## C18H13NO2 in P-1
r²SCAN+rVV10 shifted to the HSE06 gap results
calculated onset above band gap: 0.05 eV
onset of direct absorption at 10 per μm: 2.45 eV
direct absorption at 589 nm: 0.00 per μm
efficiency of an ideal solar cell 0.5 μm thick by direct absorption: 13.6 %

## Br10 Fe1 La6 in P41, #76
r²SCAN+rVV10 shifted to the HSE06 gap results
calculated onset above band gap: 0.07 eV
onset of direct absorption at 10 per μm: 1.90 eV
direct absorption at 589 nm: 11 per μm
efficiency of an ideal solar cell 0.5 μm thick by direct absorption: 31.2 %

## Se1 Te1 W1 in P-6m2, #187
r²SCAN shifted to the HSE06 gap+SOC results
calculated onset above band gap: 0.67 eV
onset of direct absorption at 10 per μm: 1.69 eV
direct absorption at 589 nm: 20 per μm
efficiency of an ideal solar cell 0.5 μm thick by direct absorption: 12.8 %

## Ba1 Cu1 F1 Te1 in P4/nmm, #129
r²SCAN shifted to the HSE06 gap results
calculated onset above band gap: 0.70 eV
onset of direct absorption at 10 per μm: 3.37 eV
direct absorption at 589 nm: 0.14 per μm
efficiency of an ideal solar cell 0.5 μm thick by direct absorption: 8.3 %

## O9 V3 Y2 in P21, #4
r²SCAN+U shifted to the HSE06 gap results
calculated onset above band gap: 0.02 eV
onset of direct absorption at 10 per μm: 2.39 eV
direct absorption at 589 nm: 0.86 per μm
efficiency of an ideal solar cell 0.5 μm thick by direct absorption: 20.0 %

## O3 Pt1 Sr2 in Immm, #71
r²SCAN shifted to the HSE06 gap results
calculated onset above band gap: 1.15 eV
onset of direct absorption at 10 per μm: 3.94 eV
direct absorption at 589 nm: 0.00 per μm
efficiency of an ideal solar cell 0.5 μm thick by direct absorption: 2.0 %

## K2 La2 S6 Sn1 in C2/m, #12
r²SCAN+rVV10 shifted to the HSE06 gap results
calculated onset above band gap: 0.24 eV
onset of direct absorption at 10 per μm: 2.77 eV
direct absorption at 589 nm: 0.00 per μm
efficiency of an ideal solar cell 0.5 μm thick by direct absorption: 9.6 %

## Cd2 K2 S2 Se1 in C2/m, #12
r²SCAN+rVV10 shifted to the HSE06 gap results
calculated onset above band gap: 0.41 eV
onset of direct absorption at 10 per μm: 3.42 eV
direct absorption at 589 nm: 0.92 per μm
efficiency of an ideal solar cell 0.5 μm thick by direct absorption: 17.4 %

## Ba1 Sb2 Te4 in Cmcm, #63
r²SCAN+rVV10 shifted to the HSE06 gap results
calculated onset above band gap: 0.17 eV
onset of direct absorption at 10 per μm: 1.02 eV
direct absorption at 589 nm: 62 per μm
efficiency of an ideal solar cell 0.5 μm thick by direct absorption: 10.1 %

## Cu1 Ge1 Rh1 S4 in Imma, #74
r²SCAN shifted to the HSE06 gap results
calculated onset above band gap: 0.14 eV
onset of direct absorption at 10 per μm: 2.07 eV
direct absorption at 589 nm: 10 per μm
efficiency of an ideal solar cell 0.5 μm thick by direct absorption: 28.4 %

## At2 Gd2 Ge1 in P-3m1, #164
r²SCAN+rVV10 shifted to the HSE06 gap results
calculated onset above band gap: 0.41 eV
onset of direct absorption at 10 per μm: 0.94 eV
direct absorption at 589 nm: 21 per μm
efficiency of an ideal solar cell 0.5 μm thick by direct absorption: 10.7 %

## O8 Pt1 Rb3 Tl3 in R-3m, #166
r²SCAN shifted to the HSE06 gap results
calculated onset above band gap: 0.66 eV
onset of direct absorption at 10 per μm: 3.24 eV
direct absorption at 589 nm: 0.00 per μm
efficiency of an ideal solar cell 0.5 μm thick by direct absorption: 6.9 %

## AcCuAsH in P3m1
r²SCAN shifted to the HSE06 gap results
calculated onset above band gap: 0.78 eV
onset of direct absorption at 10 per μm: 2.16 eV
direct absorption at 589 nm: 5.5 per μm
efficiency of an ideal solar cell 0.5 μm thick by direct absorption: 12.1 %

## Dy2 Ho1 Li3 Se6 in C2/m, #12
r²SCAN shifted to the HSE06 gap results
remark: 4f levels left out
calculated onset above band gap: 1.16 eV
onset of direct absorption at 10 per μm: 3.57 eV
direct absorption at 589 nm: 0.00 per μm
efficiency of an ideal solar cell 0.5 μm thick by direct absorption: 0.8 %

## Rb2LaNpS4 in P2/m
r²SCAN+rVV10 shifted to the HSE06 gap results
calculated onset above band gap: 0.34 eV
onset of direct absorption at 10 per μm: 2.48 eV
direct absorption at 589 nm: 2.6 per μm
efficiency of an ideal solar cell 0.5 μm thick by direct absorption: 21.7 %

## C4H4CuIN2S in P-1
r²SCAN+rVV10 shifted to the HSE06 gap results
calculated onset above band gap: 0.21 eV
onset of direct absorption at 10 per μm: 2.68 eV
direct absorption at 589 nm: 0.47 per μm
efficiency of an ideal solar cell 0.5 μm thick by direct absorption: 18.7 %

## At4 K2 Pd1 in P4/mmm, #123
r²SCAN+rVV10 shifted to the HSE06 gap results
calculated onset above band gap: 1.37 eV
onset of direct absorption at 10 per μm: 2.48 eV
direct absorption at 589 nm: 0.18 per μm
efficiency of an ideal solar cell 0.5 μm thick by direct absorption: 5.5 %

## In2 O3 in Pbca, #61
r²SCAN shifted to the HSE06 gap results
calculated onset above band gap: 0.42 eV
onset of direct absorption at 10 per μm: 3.73 eV
direct absorption at 589 nm: 0.00 per μm
efficiency of an ideal solar cell 0.5 μm thick by direct absorption: 5.0 %

## Pt2 Sb2 Sc1 Y1 in Pm, #6
r²SCAN shifted to the HSE06 gap results
calculated onset above band gap: 0.11 eV
onset of direct absorption at 10 per μm: 1.51 eV
direct absorption at 589 nm: 31 per μm
efficiency of an ideal solar cell 0.5 μm thick by direct absorption: 26.2 %

## LaCu2ScO2Se2 in P4mm
r²SCAN shifted to the HSE06 gap results
calculated onset above band gap: 0.25 eV
onset of direct absorption at 10 per μm: 2.58 eV
direct absorption at 589 nm: 1.1 per μm
efficiency of an ideal solar cell 0.5 μm thick by direct absorption: 17.5 %

## Ge6 Mn1 Se8 in R-3, #148
r²SCAN+rVV10 shifted to the HSE06 gap results
calculated onset above band gap: 0.16 eV
onset of direct absorption at 10 per μm: 0.67 eV
direct absorption at 589 nm: 27 per μm
efficiency of an ideal solar cell 0.5 μm thick by direct absorption: 0.2 %

## Cr1 S2 Tl1 in P21/m, #11
r²SCAN shifted to the HSE06 gap results
calculated onset above band gap: 0.43 eV
onset of direct absorption at 10 per μm: 2.14 eV
direct absorption at 589 nm: 8.1 per μm
efficiency of an ideal solar cell 0.5 μm thick by direct absorption: 21.8 %

## C21H15ClO in Cc, #9
r²SCAN+rVV10 shifted to the HSE06 gap results
calculated onset above band gap: 0.03 eV
onset of direct absorption at 10 per μm: 2.92 eV
direct absorption at 589 nm: 0.00 per μm
efficiency of an ideal solar cell 0.5 μm thick by direct absorption: 5.5 %

## La1 O3 Sb1 in P21/m, #11
r²SCAN+rVV10 shifted to the HSE06 gap results
calculated onset above band gap: 0.05 eV
onset of direct absorption at 10 per μm: 3.55 eV
direct absorption at 589 nm: 0.00 per μm
efficiency of an ideal solar cell 0.5 μm thick by direct absorption: 14.7 %

## CsVOCl4 in C2
r²SCAN+rVV10 shifted to the HSE06 gap results
calculated onset above band gap: 0.10 eV
onset of direct absorption at 10 per μm: 3.09 eV
direct absorption at 589 nm: 0.00 per μm
efficiency of an ideal solar cell 0.5 μm thick by direct absorption: 9.1 %

## Ca1 Cl2 H2 Yb1 in P4mm, #99
r²SCAN shifted to the HSE06 gap results
calculated onset above band gap: 0.04 eV
onset of direct absorption at 10 per μm: 3.49 eV
direct absorption at 589 nm: 0.00 per μm
efficiency of an ideal solar cell 0.5 μm thick by direct absorption: 9.0 %

## BaPdTe in I41md
r²SCAN+rVV10 shifted to the HSE06 gap results
calculated onset above band gap: 0.14 eV
onset of direct absorption at 10 per μm: 1.89 eV
direct absorption at 589 nm: 10 per μm
efficiency of an ideal solar cell 0.5 μm thick by direct absorption: 28.1 %

## Ag3 F1 Se1 in P21/c, #14
r²SCAN shifted to the HSE06 gap results
calculated onset above band gap: 0.09 eV
onset of direct absorption at 10 per μm: 2.19 eV
direct absorption at 589 nm: 8.1 per μm
efficiency of an ideal solar cell 0.5 μm thick by direct absorption: 21.1 %

## Bi2 Co2 Sc1 Ta1 in Pmn21, #31
r²SCAN shifted to the HSE06 gap results
calculated onset above band gap: 0.54 eV
onset of direct absorption at 10 per μm: 1.81 eV
direct absorption at 589 nm: 29 per μm
efficiency of an ideal solar cell 0.5 μm thick by direct absorption: 19.2 %

## As1 Hg1 Na1 in Fddd, #70
r²SCAN+rVV10 shifted to the HSE06 gap results
calculated onset above band gap: 0.54 eV
onset of direct absorption at 10 per μm: 2.42 eV
direct absorption at 589 nm: 1.8 per μm
efficiency of an ideal solar cell 0.5 μm thick by direct absorption: 15.8 %

## Au1 Ca1 O2 in C2/m, #12
r²SCAN shifted to the HSE06 gap results
calculated onset above band gap: 0.18 eV
onset of direct absorption at 10 per μm: 2.54 eV
direct absorption at 589 nm: 0.00 per μm
efficiency of an ideal solar cell 0.5 μm thick by direct absorption: 12.4 %

## F6 Nb1 Sr1 in R-3m, #166
r²SCAN shifted to the HSE06 gap results
calculated onset above band gap: 0.10 eV
onset of direct absorption at 10 per μm: 7.24 eV
direct absorption at 589 nm: 0.00 per μm
efficiency of an ideal solar cell 0.5 μm thick by direct absorption: 2.5 %